Calculated properties

r2SCAN run on MgTi4SnC2 (No. 187) finished: energy of formation = -0.67 eV per atom
r2SCAN run on Ca4PdCu (C2/c) finished: energy of formation = -0.26 eV per atom
r2SCAN+U run on HfVO4 (No. 12) finished: energy of formation = -3.13 eV per atom
r2SCAN run on Cu3S2 (No. 113) finished: energy of formation = -0.27 eV per atom
HSE06 run on ScAu2AgGa2 (P-3m1) (remark: doubtful: it includes the strain energy of another functional's geometry) finished: energy of formation = -0.47 eV per atom
PBEsol run on RuPtAl2 (No. 123) finished: energy of formation = -0.93 eV per atom
r2SCAN+rVV10 run on Ca3Bi2Te6 (No. 166) finished: energy of formation = -1.16 eV per atom
r2SCAN+rVV10 run on SrZnBi2 (No. 62) finished: energy of formation = -0.54 eV per atom